Simulation summary

We ran r2SCAN on Na4GeO3 (space group Cc) and found that its unit cell volume (Z = 4) is 481.9 Å³.
When BaLaTi2N5 (space group P4/mmm) is calculated with PET-OMat-S (machine-learned potential), the unit cell volume (9 atoms) is 130.2 Å³ and the volume per atom is 14.47 Å³.
When BeAs9 (space group P3m1) is calculated with r2SCAN, the volume of the unit cell is 221.0 Å³ and the number of atoms in the cell is 10.
When HfZr2GeO8 (space group Pmm2) is calculated with MACE-MPA-0 (machine-learned potential), the unit cell volume (12 atoms) is 136.1 Å³ and the volume per atom is 11.34 Å³.
We ran HISS on La4Cu3Ge (space group Pmm2) and found that its unit-cell volume (8 atoms) is 210.5 Å³.
We ran RPBE on rock-salt calcium selenide and found that its unit cell volume (Z = 4) is 220.4 Å³ and its volume per atom is 27.55 Å³.
We ran r2SCAN+rVV10 on CePdBi (space group F-43m) and found that its unit-cell volume is 318.1 Å³ and its number of atoms in the cell is 12.
We ran PET-MAD-S 1.6 (machine-learned potential) on rock-salt indium monoselenide and found that its cell volume V (8 atoms) is 201.9 Å³ and its volume per atom is 25.23 Å³.
When CrIr2O7 (space group Cmmm) is calculated with r2SCAN+rVV10, the unit cell volume (160 atoms) is 1755 Å³.
When Ca2PdAu3In2 (space group P3m1) is calculated with PBEsol, the volume of the conventional unit cell (Z = 1) is 169.7 Å³.
We ran r2SCAN on Ca2Fe2C3 (space group C2/m) and found that its unit cell volume is 175.0 Å³ and its number of formula units Z is 2.
When Zr3Pb (space group Cmcm) is calculated with r2SCAN, the volume of the conventional unit cell is 367.0 Å³ and the number of atoms in the cell is 16.
When Cd2OTe (space group I-42d) is calculated with MACE-MPA-0 (machine-learned potential), the volume of the unit cell is 392.7 Å³, the number of formula units Z is 4 and the volume per atom is 24.55 Å³.
We ran LDA on Ge3Se4O2 (space group P1) and found that its unit cell volume (9 atoms) is 196.9 Å³ and its volume per atom is 21.88 Å³.
When PbZn3TeSSe2 (space group Cm) is calculated with PBEsol, the cell volume V (16 atoms) is 400.9 Å³.
We ran HSE06 on Bi6O6TeBr4 (space group I4/mmm) and found that its volume of the unit cell (34 atoms) is 759.2 Å³.
We ran r2SCAN+U on CrTa2O6 (space group P42/mnm) and found that its conventional cell volume is 204.1 Å³, its number of atoms in the cell is 18 and its volume per atom is 11.34 Å³.
When GeSi3O8 (space group Pmmm) is calculated with MACE-MPA-0 (machine-learned potential), the unit-cell volume is 101.9 Å³ and the number of formula units Z is 1.
When LiLaSnP2 (space group P21/m) is calculated with r2SCAN, the unit cell volume (Z = 2) is 228.8 Å³ and the volume per atom is 22.88 Å³.
We ran PBEsol on Sr2Ni4Mg3Zn3 (space group P6/mmm) and found that its volume of the conventional unit cell is 216.5 Å³, its number of formula units Z is 1 and its volume per atom is 18.04 Å³.
When NiPt (space group R-3m) is calculated with PBEsol, the conventional cell volume (hexagonal axes, Z = 3) is 78.00 Å³.
When ZrWSi4 (space group C2/m) is calculated with PET-MAD-S 1.6 (machine-learned potential), the unit cell volume (12 atoms) is 180.9 Å³.
When SrHfF6 (space group R-3) is calculated with PBEsol, the unit cell volume (hexagonal axes, Z = 3) is 508.8 Å³ and the volume per atom is 21.20 Å³.
We ran r2SCAN on In17WMo3O36 (space group P1) and found that its cell volume (57 atoms) is 696.0 Å³.
When silicon dibromide (space group Pnma) is calculated with optB86b-vdW, the volume of the unit cell (Z = 4) is 387.4 Å³.
We ran r2SCAN on zinc-blende gallium phosphide (space group F-43m) and found that its volume of the conventional unit cell (8 atoms) is 164.4 Å³.
We ran PET-OMAD-S (machine-learned potential) on Ba2MgAl2As4 (space group C2/m) and found that its volume of the unit cell is 448.0 Å³ and its number of formula units Z is 2.
We ran r2SCAN on Sc2GeSiO7 (space group Cm) and found that its unit cell volume is 263.3 Å³ and its number of formula units Z is 2.
We ran vdW-DF-cx on inverse perovskite Ca3NTl and found that its cell volume (Z = 1) is 116.6 Å³.
When dicalcium cuprate (space group Immm) is calculated with MACE-MPA-0 (machine-learned potential), the volume of the conventional unit cell (12 atoms) is 154.9 Å³.
We ran PET-MAD-S 1.6 (machine-learned potential) on TiZnBi (space group I4/mmm) and found that its unit cell volume (Z = 4) is 246.2 Å³.
We ran r2SCAN on silver hexachloroplatinate (space group P-31m) and found that its cell volume V is 200.6 Å³, its number of formula units Z is 1 and its volume per atom is 22.29 Å³.